DFT results

r2SCAN predicts that a (110) slab of gamma-CuTi (P4/nmm, tetragonal) has an E_surf of 2.01 J m-2. r2SCAN gives the (001) surface of NaScTiO4 (Pnma) an E_surf of 0.65 J m-2. r2SCAN gives the (001) surface of SrGeSe3 (C2/m) (18.8 Å film) an E_surf of 0.19 J m-2. r2SCAN predicts that a (010) slab of monoclinic C2Cr3Mo2 (C2/m, monoclinic) (C2Cr3Mo2 termination above C2Cr3Mo2) has an E_surf of 3.20 J m-2. r2SCAN predicts that a (210) slab of orthorhombic Rh2Si (Pnma, orthorhombic) has an E_surf of 1.95 J m-2. r2SCAN gives a (10-12) slab of hexagonal CGe3Y5 (P63/mcm, hexagonal) an E_surf of 1.03 J m-2. r2SCAN gives a (011) slab of monoclinic Al2CoGaO6 (Pc, monoclinic) (ISPIN = 1) an E_surf of 1.78 J m-2. PBEsol predicts that a (110) slab of monoclinic NiOsSb6 (C2/m, monoclinic) (ISPIN = 1) has an E_surf of 1.01 J m-2. r²SCAN+U gives a (120) slab of triclinic Ni9O10Zn (P-1, triclinic) an E_surf of 1.10 J m-2. r2SCAN gives a (01-12) slab of rhombohedral BiLaO3 (R3c, rhombohedral) (remark: may be polar) an E_surf of 0.72 J m-2. r2SCAN gives a (201) slab of tetragonal B2FeMo2 (P4/mbm, tetragonal) an E_surf of 2.97 J m-2. r2SCAN gives a (101) slab of tetragonal DyGe2Rh2 (I4/mmm, tetragonal) (a half-occupied layer of Dy termination above Rh) an E_surf of 1.69 J m-2.